Computed values

## tetragonal ZrV2Ru3 [P4/mmm]
r2SCAN meta-GGA results
unscreened free-carrier plasma energy ħω_p: 3.96 eV
lowest principal unscreened plasma frequency: 3.14 eV
position of the lowest plasmon resonance: 11.28 eV
percentage of solar radiation absorbed by an opaque slab: 37 %
VLT (10 nm film): 8 %
spectral width of the hyperbolic regime: 0.00 eV

## BiPt2O4 [I41/a]
r2SCAN meta-GGA results
dip position in the reflection spectrum: 720 nm
reflectivity at the dip: 17 %

## LaY7O12 [C2/c]
r2SCAN meta-GGA results
ΔE_hull: 13 meV/atom
cohesive energy (E_coh): 7.18 eV/atom
density: 5.16 g/cm3

## monoclinic Ru2Co2Ni [P2/m], -1% biaxial strain in the (001) plane
PBEsol+SOC results
DOS within ~0.2 eV of E_F: 1.312 states/eV per atom
largest local spin magnetic moment μ_spin: 1.728 μ_B
magnitude of the largest atomic orbital magnetic moment: 0.082 μ_B

## tetragonal Sc5AuIn4 [P4/mmm]
r2SCAN meta-GGA results
compression modulus: 75 GPa

## Fm-3m Ag(111) on P43212 SiO2(001), fit 2
r2SCAN+rVV10 with HSE06 band edges results
remark: this method failed a lab check: a barrier's change between two metals on one substrate
n-type Schottky barrier height: 3.41 eV
p-type Schottky barrier height: 4.18 eV
measured: Ag on SiO2 (amorphous): Schottky barrier for electrons = 4.2 eV (typical value)

## hexagonal Ra5Al5Pb [P-6m2]
r2SCAN meta-GGA results
L*: 79
CIE 1976 a* coordinate: 0.00
CIELAB b*: 2
C*_ab: 2

## hexagonal TbZrB4 [P6/mmm]
r2SCAN meta-GGA results
modulus of rigidity (G): 200 GPa
elastic modulus (E): 452 GPa

## monoclinic C2H10N2O6P2Zn2 [P21/c], F on the O site (FO), site 4e at 0.43 0.73 0.2
DD-RSH-CAM results
(+1/-1) thermodynamic transition level above the valence band edge: 6.13 eV
(+1/-1) thermodynamic transition level below the conduction band edge: 3.71 eV

## tetragonal Sr2Ir3CuSb4 [P-4m2]
r2SCAN meta-GGA results
5d orbital population per Ir atom (occupied states): 8.4
mean energy of the filled iridium 5d states measured from the Fermi level: -2.68 eV
3d orbital population per Cu atom (occupied states): 9.8
mean energy of the filled copper 3d states measured from the Fermi level: -3.18 eV
5s orbital population per Sb atom (occupied states): 1.6
mean energy of the filled antimony 5s states measured from the Fermi level: -10.16 eV

## monoclinic Ca2NiFeO6 [C2/m]
r2SCAN+U results
magnetic moment: 0.4 μB/atom

## amorphous Ni5W2B3
r2SCAN meta-GGA results
remark: a learned potential made the glass
density: 11.3 g/cm3